Simulation summary

1. Ca$_2$ScSbO$_6$ (space group P2$_1$/c, No. 14), Ca monovacancy (V$_{\mathrm{Ca}}$): r2SCAN with HSE06 band edges (remark: further charges may be stable) free-to-bound emission linewidth at 300 K (electron capture in charge state -1) 0.70 eV
2. MoS$_2$ (space group P6$_3$/mmc, No. 194), F incorporated on the S sublattice (F$_{\mathrm{S}}$): r2SCAN+rVV10 with HSE06 band edges (remark: The perfect crystal gains by a distortion that a defect or a carrier set off in another calculation, so it is probably unstable at 0 K, and these numbers are for the undistorted form) free-to-bound emission linewidth at 300 K (electron capture in charge state +1) 0.30 eV
3. ordered Hf$_{0.5}$Zr$_{0.5}$O$_2$ (space group P$\bar{1}$, No. 2), O monovacancy (V$_{\mathrm{O}}$), Wyck. 2i, x/a = 0.43, y/b = 0.17, z/c = 0.34: DD-RSH-CAM (remark: further charges may be stable) emission FWHM at 300 K for hole capture in charge state +1 0.67 eV
4. Zn$_4$BeS$_5$ (space group I$\bar{4}$m2, No. 119), H interstitial defect (H$_{\mathrm{i}}$): r2SCAN with HSE06 band edges free-to-bound emission linewidth at 300 K (electron capture in charge state 0) 0.53 eV
5. Sm$_2$CoScO$_6$ (space group P2$_1$/c, No. 14), O monovacancy (V$_{\mathrm{O}}$), 4e (0.33, 0.03, 0.24): r2SCAN with HSE06 band edges (remark: further charges may be stable) free-to-bound emission linewidth at 300 K (electron capture in charge state +2) 0.58 eV
6. Sr$_2$NbN$_3$ (space group C2/c, No. 15), Li incorporated on the Sr sublattice (Li$_{\mathrm{Sr}}$), 8f site, fractional coordinates 0.24, 0.2, 0.86: r2SCAN with HSE06 band edges free-to-bound emission linewidth at 300 K (electron capture in charge state 0) 0.41 eV
7. CsNaTe (space group P4/nmm, No. 129), F incorporated on the Te sublattice (F$_{\mathrm{Te}}$): r2SCAN+rVV10 with HSE06 band edges emission FWHM at 300 K for hole capture in charge state 0 0.37 eV
8. CaSc$_2$O$_4$ (space group Fd$\bar{3}$m, No. 227), O monovacancy (V$_{\mathrm{O}}$): r2SCAN with HSE06 band edges (remark: further charges may be stable) emission FWHM at 300 K for hole capture in charge state +1 0.60 eV